DFT results

formula, symmetry, functional, result
ordered Sn0.6Ge0.2Si0.2, R3m, GFN1-xTB (tight binding), unit cell volume (hexagonal axes) 871.9 Å³; number of atoms in the cell 30
Bi4SeS5, Pm, PBE+D3(BJ), volume of the unit cell 259.6 Å³; number of formula units Z 1
RbAu, Pm-3n, DFT (PBE), volume of the unit cell 918.5 Å³; number of formula units Z 6; volume per atom 76.54 Å³
Hg4P2BrCl, I-4, DFT (PBEsol), conventional cell volume 463.6 Å³; number of formula units Z 2
TaWMoN3, R3, GAM, unit cell volume (hexagonal axes) 188.3 Å³; number of formula units Z 3; volume per atom 10.46 Å³
ZrNb3C4, I4/mmm, SevenNet-l3i5 (machine-learned potential), volume of the conventional unit cell 189.1 Å³; number of atoms in the cell 16
2H-AgInO2, P63/mmc, HSE06 hybrid DFT, unit-cell volume (Z = 2) 118.9 Å³
SrPbHf2O6, P4/mmm, DFT (PBE), volume of the conventional unit cell 143.6 Å³; number of atoms in the cell 10
CrAl15Sb12As4, R3m, r2SCAN+rVV10, "cell volume V (hexagonal axes, 96 atoms) 2635 Å³"
HfZrTi2Ge2Si6, C2, r2SCAN meta-GGA, unit cell volume 374.9 Å³; number of atoms in the cell 24
Mg6Ga12Sn, R-3, r2SCAN meta-GGA, unit-cell volume (hexagonal axes) 1127 Å³; number of formula units Z 3
BeTe, P4/nmm, r2SCAN+rVV10, cell volume V (4 atoms) 95.28 Å³
Hf2Zr2S3O3, Cm, r2SCAN meta-GGA, unit cell volume 317.2 Å³; number of atoms in the cell 20; volume per atom 15.86 Å³
PdZrO3, P-1, r2SCAN meta-GGA, unit cell volume 239.6 Å³; number of atoms in the cell 20
HfClI3, P63mc, PET-OMAD-S+D3(BJ) (machine-learned potential), cell volume V (10 atoms) 386.4 Å³; volume per atom 38.64 Å³
MgNd2CoCd, P4/mmm, PET-OMat-S (machine-learned potential), conventional cell volume 136.9 Å³; number of formula units Z 1